According to PBE+U, Cr2TaNbO8 (space group Amm2) has a net magnetic moment of 0.00 μB/atom.
According to r²SCAN+rVV10, Ag2HgSiPo4 (space group I-4) has a net magnetic moment of 0.00 μB/atom.
At the r²SCAN+rVV10 level, CuClF (space group Pmmn) (remark: the magnetic order is undecided) shows a net magnetic moment of 0.00 μB/atom.
According to r²SCAN+rVV10, CsTl3I4 (space group Pm-3m) has a net magnetic moment of 0.00 μB/atom.
According to r²SCAN+rVV10, HgHfS2 (space group R-3m) has a net magnetic moment of 0.00 μB/atom.
At the r²SCAN level, TiNi3Si2 (space group P6/mmm) shows a net magnetic moment of 0.31 μB/atom.
According to optB86b-vdW, Be(CN)2 (space group P4_2nm) has a net magnetic moment of 0.00 μB/atom.
According to r²SCAN, ScBe (space group Pm-3m) has a net magnetic moment of 0.00 μB/atom.
At the r²SCAN+rVV10 level, Th3Pd3As4 (space group I-43d) shows a net magnetic moment of 0.00 μB/atom.
According to r²SCAN+rVV10, rubidium tetrafluoroaluminate (space group P4/mmm) has a net magnetic moment of 0.00 μB/atom.
According to r²SCAN+D4, Ga2S3 (space group R-3m) has a net magnetic moment of 0.00 μB/atom.
At the r²SCAN+U+rVV10 level, SrMn2O4 (space group P-1) shows a net magnetic moment of 0.00 μB/atom.
At the HSE level, Cs2BaO2 (space group I-42d) shows a net magnetic moment of 0.00 μB/atom.
At the r²SCAN level, NaLuHg2O4 (space group Pmma) shows a net magnetic moment of 0.00 μB/atom.
According to r²SCAN, KAg3O2 (space group Cmme) has a net magnetic moment of 0.00 μB/atom.
At the HSE06+D3 level, Cu2WSe4 (space group I-42m) shows a net magnetic moment of 0.00 μB/atom.